Simulation summary

At the r²SCAN level, IrPS (P2$_{1}$3) shows a highest zone-centre vibration of the computed cell of 473.3 cm⁻¹.

According to SevenNet-0 (machine-learned potential), La$_{2}$AlNiO$_{6}$ (C2/m) has a highest zone-centre vibration of the computed cell of 595.0 cm⁻¹.